Within r²SCAN, Ca$_3$Cu$_4$Ge$_4$ (space group Immm) is found to have a g(E$_F$) of 0.38 per eV per atom. Within r²SCAN, a (0001) slab of α-Ge$_3$N$_4$ (outermost layer 3 N, subsurface 3 Ge and, on the other side, outermost layer 3 N, subsurface Ge$_3$N) is found to have an averaged surface energy E$_{surf}$ of 2.10 J/m², a bulk CBM minus lowest unoccupied surface-state energy of 0.57 eV and a mean direction-averaged surface stress (tensile positive) of -0.1 N/m. Ba2SiSe3S (space group P21/m) was studied in r²SCAN+rVV10, where its formation energy relative to the convex hull equals 27 meV per atom, its cohesive energy per atom equals 4.67 eV/atom and its density equals 4.63 g cm⁻³. Lu$_6$Th$_2$V$_5$Re$_3$B$_{32}$ (space group Pm) was studied in r²SCAN, where its total magnetic moment per atom equals 0.0 Bohr magnetons per atom. Na$_3$NiSn$_3$O$_8$ (space group R$\bar{3}$m) was studied in r²SCAN+U, where its average volume per atom equals 13 Å^3/atom. Within DSH, Pb$_2$HgO$_2$Cl$_2$ (space group C2/m) ((010) in-plane biaxial strain of +2.4%, no out-of-plane cell relaxation) is found to have a calculated energy band gap of 4.1 eV. Within r²SCAN+rVV10 with HSE06 band edges, P-3m1 CaI2(0001) on P-3m1 MgBr2(0001) is found to have a valence band lineup (film measured from the substrate) of 1.13 eV and a conduction band lineup (film measured from the substrate) of -0.0541 eV. The 119Sn Mössbauer spectrum of Sc5SnSi2 (space group I4/mcm) was studied in r²SCAN, where its δ$_{IS}$ (Sn, rel. to CaSnO$_3$ or SnO$_2$) equals 1.69 mm/s, its Mössbauer quadrupole splitting of tin equals -0.17 mm/s, its electric field gradient V$_{zz}$ at Sn equals 2.08 ×10²¹ V/m² and its η$_Q$(Sn) equals 0.00. RbGdMnTe$_3$ (space group Cmcm) was studied in r²SCAN+rVV10, where its effective mass of electrons equals 4.00 m_0. A H$_\text{i}$ center in MgGaF$_5$ (space group C222$_1$) was studied in r²SCAN with HSE06 band edges, where its trap level E$_t$ − E$_v$ (+/-) equals 6.51 eV and its trap depth E$_c$ − E$_t$ (+/-) equals 1.83 eV. InPbBi (space group Pnma) was studied in AM05 (remark: doubtful), where its DOS near E$_F$ (about ±0.4 eV) equals 0.491 states/eV per atom. La2SiAs (space group Cmcm) was studied in r²SCAN+rVV10, where its La 5d contribution to N(E$_F$) in states per eV per La atom equals 0.68, its La 4f contribution to N(E$_F$) in states per eV per La atom equals 0.051, its Si 3p contribution to N(E$_F$) in states per eV per Si atom equals 0.18, its As 4s contribution to N(E$_F$) in states per eV per As atom equals 0.002 and its As 4p contribution to N(E$_F$) in states per eV per As atom equals 0.052. Li on Sr's site in Sr4SeS3 (space group C2/m) (site 4i at 0.37 0 0.13, in the growth that favours it most) was studied in r²SCAN+rVV10 with HSE06 band edges (remark: further charges may be stable), where its formation energy at the VBM for charge state +2 equals 1.69 eV, its formation energy at the VBM for charge state +1 equals 1.89 eV, its formation energy at the VBM for charge state 0 equals 1.54 eV and its formation energy at the VBM for charge state -1 equals 2.15 eV. Within r²SCAN+rVV10, BiCrSe$_3$ (space group P2$_1$/m) (T/K = 600) is found to have a frequency below which phonons contribute 50% of κ$_L$ of 29 cm^-1 and a frequency below which phonons contribute 90% of κ$_L$ of 84 cm^-1. LaPdAgZn (space group R3m) was studied in r²SCAN, where its elastic tensor component C$_{11}$ equals 125 GPa, its elastic tensor component C$_{12}$ equals 66.3 GPa, its elastic tensor component C$_{13}$ equals 55.7 GPa, its elastic tensor component C$_{33}$ equals 95.7 GPa, its elastic tensor component C$_{44}$ equals 23.4 GPa and its elastic tensor component C$_{14}$ equals 1.4 GPa. Within r²SCAN0, VGaF$_3$ (space group Pm$\bar{3}$m) ((001) in-plane biaxial strain of +2%, no out-of-plane cell relaxation) is found to have a total magnetic moment per atom of 0.0 Bohr magnetons per atom.